DFT results

| formula | space group | functional | K/G | longitudinal acoustic velocity [km s⁻¹] | vt [km s⁻¹] | mean acoustic wave velocity [km s⁻¹] | ΘD [K] | theoretical minimum κL [W m⁻¹ K⁻¹] |
|---|---|---|---|---|---|---|---|---|
| inverse spinel NiMn₂O₄ | Imma | r2SCAN+U | 3.08 | 6.95 | 3.30 | 3.72 | 504 | 1.6 |